PBE, from the optical spectrum gives rhombohedral S2 Sn2 Ta1 (space group R3m) (wavelength: 633, thickness: 10) a plasma energy of the free electrons of 5.27 eV.